Simulation summary

formula  space group  case  method  remark  result
YIrIn4  Pmma  -  r2SCAN  -  Y 4d partial density of states at the Fermi level per eV per Y atom 0.59; Ir 5d partial density of states at the Fermi level per eV per Ir atom 0.32; In 5s partial density of states at the Fermi level per eV per In atom 0.068; In 5p partial density of states at the Fermi level per eV per In atom 0.13
Y2Ga2Al3  C2/m  -  r2SCAN  -  bulk modulus B0 82 GPa
Ta4Co5  I4/mmm  -  r2SCAN  -  formation energy per atom -0.06 eV/atom
Li2NpTe3  C2/m  -  r2SCAN+rVV10  -  hole mass along the b-axis 1.2 m_e; hole effective mass mh* at 10° to the [10−1] axis 1.3 m_e; hole effective mass mh* at 11° to the [101] axis 1.6 m_e
cupric oxide  P42/mmc  under uniaxial strain of -2.4% in the [100] direction, other dimensions fixed  TM  -  near-Fermi-level density of states (DOS, window half-width ≈ 0.2 eV) 0.564 states/eV per atom; average vF 2.954 10⁵ m/s; strain energy 5.551 meV/atom; tension-positive uniaxial stress -5.614 GPa
Ti2Au3Zn  P-3m1  -  r2SCAN  -  formation energy per atom -0.38 eV/atom
MgHgS2  R3m  one mercury and one magnesium atom with their lattice sites swapped, charge: 0  r2SCAN  -  formation energy of a close antisite pair -0.05 eV
Ag9In2Bi  P4/mmm  -  r2SCAN  -  D(EF) 0.28 per eV per atom
Rb3(CO3)F  R-3c  -  r2SCAN  -  formation energy per atom -2.12 eV/atom
Cs2HgO2 (110) on GaAs (110)  -  -  r2SCAN+rVV10  -  work of separation 0.518 J m⁻²; smallest cross-interface atomic separation 1.85 Å; interfacial dipole shift -1.88 eV
Zr6CoPt2  Amm2  -  r2SCAN  -  width of the hyperbolic region 0.00 eV; ⟨ε2^inter⟩ (800–2500 nm) 56
Mg2SiSe4  Fd-3m  at 1.5 gigapascals  PBEsol  doubtful: the gap is so narrow that the bands may be crossed or inverted  calculated minimum direct energy gap 0.114 eV